Within r2SCAN, LiBeF3 (C2/c) is found to have an electron band mass of 0.73 m_0. Within r2SCAN+U and HSE06, Mg2V3O8 (C2/m) is found to have a highest infrared-active longitudinal optical mode frequency of 853 1/cm. LaYO3 (P21/m) (at 300 K) was studied in r2SCAN, where its intragranular κ_lat along the a axis (grain size 100 nm) equals 2.7 W/m-K, its intragrain lattice thermal conductivity along b for a grain size of 100 nm equals 4.7 W/m-K and its c-axis κ_ph within one 100 nm crystallite equals 3.1 W/m-K. Within r2SCAN, Nb4FeSi (I422) is found to have a principal component of the electric field gradient at the niobium site of 4.55 ×10²¹ V/m², an EFG asymmetry parameter η at the Nb site of 0.83, a magnitude of C_Q(Nb) of 35.2 MHz, a highest NQR transition frequency for Nb of 5.53 MHz, a principal component of the electric field gradient at the iron site of -1.08 ×10²¹ V/m² and an EFG asymmetry parameter η at the Fe site of 0.58. Within r2SCAN, ScNi2Rh (P4/mmm) is found to have a μ_0M of 0.25 T and a spin polarization ratio at the Fermi level of -35 %. Within r2SCAN, LiLuCl4 (P2/c) is found to have an E_g (r2SCAN, no SOC) of 5.24 eV. Within HSE06, Hf6O (P-31m) is found to have a lowest ω_opt(Γ) (< 0 if imaginary) of 95.93 1/cm. Within HSE06+SOC, electrons in In2GeS (I-42d) is found to have a S at carrier concentration 1e+18 cm⁻³ and T = 600 K of -233 μV/K and a S at carrier concentration 1e+19 cm⁻³ and T = 600 K of -90 μV/K.